Simulation summary

Compound  Symmetry  Method  Result
Cu3AlO6  P-1  r²SCAN  unit-cell volume 111.5 Å³; number of formula units Z 1
rhombohedral Nb<sub>2</sub>GaAl<sub>3</sub>  No. 166  GGA-PBEsol  cell volume V (hexagonal axes) 277.7 Å³; number of atoms in the cell 18
MgCdHg2Te4  P-42m  r²SCAN  unit cell volume (8 atoms) 279.9 Å³; volume per atom 34.99 Å³
BaSr2Sn3O9  P-3m1  PBE+D3(BJ)  unit cell volume (15 atoms) 212.9 Å³
Ag7Cu  Fmmm  PET-OMAD-S (machine-learned potential)  conventional cell volume 512.3 Å³; number of atoms in the cell 32; volume per atom 16.01 Å³
rhombohedral Cu<sub>3</sub>TaSe<sub>3</sub>Te  No. 160  GGA-PBEsol  unit-cell volume (hexagonal axes, Z = 3) 544.6 Å³; volume per atom 22.69 Å³
LuZnNO  P4/mmm  r2SCAN+rVV10  unit cell volume (Z = 1) 47.19 Å³
monoclinic Cu<sub>8</sub>Sn<sub>3</sub>  No. 12  GGA-PBEsol  unit cell volume (22 atoms) 312.5 Å³
orthorhombic La<sub>4</sub>Ir<sub>3</sub>Cu  No. 25  GGA-PBEsol  unit cell volume (8 atoms) 186.1 Å³
tetragonal YGa<sub>3</sub>N<sub>4</sub>  No. 121  DFT-LDA  volume of the conventional unit cell (Z = 2) 199.3 Å³
orthorhombic Ti<sub>5</sub>Ga  No. 65  MACE-MPA-0 (machine-learned potential)  volume of the conventional unit cell 200.3 Å³; number of formula units Z 2
cubic MgSc<sub>2</sub>Ir  No. 225  GGA-PBEsol  unit-cell volume (Z = 4) 289.3 Å³